{"formula": "tetragonal LaCrN2H", "sg": "P4/mmm", "xc": "r2SCAN", "nearest neighbours (Cr–H) [Å]": 1.80, "nearest neighbours (Cr–N) [Å]": 1.95, "nearest neighbours (La–N) [Å]": 2.65}
{"formula": "monoclinic Ti3Rh2Pd2", "sg": "C2/m", "xc": "r2SCAN", "nearest neighbours (Ti–Rh) [Å]": 2.56, "nearest neighbours (Ti–Pd) [Å]": 2.59}
{"formula": "monoclinic Li5BiO5", "sg": "C2/m", "xc": "r2SCAN", "nearest neighbours (Li–O) [Å]": 1.92, "nearest neighbours (Bi–O) [Å]": 2.07}
{"formula": "KPdIrO6", "sg": "P312", "xc": "r2SCAN", "nearest neighbours (Ir–O) [Å]": 1.90, "nearest neighbours (Pd–O) [Å]": 1.98, "nearest neighbours (K–O) [Å]": 2.73}
{"formula": "ilmenite NaSbO3", "xc": "r2SCAN", "nearest neighbours (Sb–O) [Å]": 1.98, "nearest neighbours (Na–O) [Å]": 2.31}
{"formula": "Ta6CrPt", "sg": "I4/mmm", "xc": "r2SCAN", "nearest neighbours (Ta–Cr) [Å]": 2.77, "nearest neighbours (Ta–Pt) [Å]": 2.77, "nearest neighbours (Ta–Ta) [Å]": 2.81}
{"formula": "monoclinic C7H7Br", "sg": "P2_1", "xc": "r2SCAN+rVV10", "nearest neighbours (C–H) [Å]": 1.08, "nearest neighbours (C–C) [Å]": 1.39, "nearest neighbours (C–Br) [Å]": 2.01}
{"formula": "orthorhombic Ti2Zn5Al", "sg": "Pbam", "xc": "r2SCAN", "nearest neighbours (Ti–Al) [Å]": 2.72, "nearest neighbours (Zn–Zn) [Å]": 2.72}
{"formula": "triclinic Nb2F13", "sg": "P-1", "xc": "r2SCAN+rVV10", "nearest neighbours (F–F) [Å]": 1.40, "nearest neighbours (Nb–F) [Å]": 1.83}
{"formula": "ZnGa8Al2", "sg": "C2/m", "xc": "r2SCAN", "nearest neighbours (Ga–Ga) [Å]": 2.54, "nearest neighbours (Zn–Ga) [Å]": 2.59, "nearest neighbours (Ga–Al) [Å]": 2.70}
{"formula": "GaNb3(PO4)6", "sg": "R3", "xc": "r2SCAN", "nearest neighbours (P–O) [Å]": 1.49, "nearest neighbours (Ga–O) [Å]": 1.94, "nearest neighbours (Nb–O) [Å]": 1.94}
{"formula": "KMnAlH6", "sg": "P-6m2", "xc": "r2SCAN", "nearest neighbours (Mn–H) [Å]": 1.61, "nearest neighbours (Al–H) [Å]": 1.79, "nearest neighbours (K–H) [Å]": 2.74}
{"formula": "La2NiGe", "sg": "P21/m", "xc": "r2SCAN", "nearest neighbours (Ni–Ge) [Å]": 2.52, "nearest neighbours (La–Ni) [Å]": 2.82}
{"formula": "triclinic YPSe2S2", "sg": "P-1", "xc": "r2SCAN+rVV10", "nearest neighbours (P–S) [Å]": 2.01, "nearest neighbours (P–Se) [Å]": 2.22, "nearest neighbours (Y–S) [Å]": 2.72}
{"formula": "triclinic C2H12N2O7P2", "sg": "P-1", "xc": "r2SCAN+rVV10", "nearest neighbours (H–O) [Å]": 1.01, "nearest neighbours (H–N) [Å]": 1.03, "nearest neighbours (C–H) [Å]": 1.09, "nearest neighbours (P–O) [Å]": 1.50}
{"formula": "orthorhombic RbMgIn2Cl5", "sg": "Immm", "xc": "r2SCAN+rVV10", "nearest neighbours (Mg–Cl) [Å]": 2.42, "nearest neighbours (In–Cl) [Å]": 3.08, "nearest neighbours (Rb–Cl) [Å]": 3.53}
{"formula": "tetragonal UB4", "sg": "P4/mbm", "xc": "r2SCAN", "nearest neighbours (B–B) [Å]": 1.61, "nearest neighbours (U–B) [Å]": 2.71}
{"formula": "orthorhombic BiCu2O2(AsO4)", "sg": "Pnma", "xc": "r2SCAN", "nearest neighbours (As–O) [Å]": 1.67, "nearest neighbours (Cu–O) [Å]": 1.91, "nearest neighbours (Bi–O) [Å]": 2.23}
{"formula": "monoclinic Rb2NaMnO4", "sg": "P2_1/m", "xc": "r2SCAN+U", "nearest neighbours (Mn–O) [Å]": 1.68, "nearest neighbours (Na–O) [Å]": 2.26, "nearest neighbours (Rb–O) [Å]": 2.81}
{"formula": "AgSbF6", "sg": "P42/mcm", "xc": "r2SCAN", "nearest neighbours (Sb–F) [Å]": 1.90, "nearest neighbours (Ag–F) [Å]": 2.40}
{"formula": "monoclinic MgNiNpO6", "sg": "C2/c", "xc": "r2SCAN+U", "nearest neighbours (Ni–O) [Å]": 1.87, "nearest neighbours (Np–O) [Å]": 1.95, "nearest neighbours (Mg–O) [Å]": 2.09}
{"formula": "triclinic C26H22CuN4O10", "sg": "P-1", "xc": "r2SCAN+rVV10", "nearest neighbours (H–O) [Å]": 1.00, "nearest neighbours (H–C) [Å]": 1.08, "nearest neighbours (N–O) [Å]": 1.23, "nearest neighbours (C–O) [Å]": 1.25, "nearest neighbours (N–C) [Å]": 1.34, "nearest neighbours (C–C) [Å]": 1.38}
{"formula": "orthorhombic Zr3Rh4P4", "sg": "Immm", "xc": "r2SCAN", "nearest neighbours (Rh–P) [Å]": 2.30, "nearest neighbours (Zr–P) [Å]": 2.75}
{"formula": "orthorhombic Rh2Al", "sg": "Cmcm", "xc": "r2SCAN", "nearest neighbours (Rh–Al) [Å]": 2.47}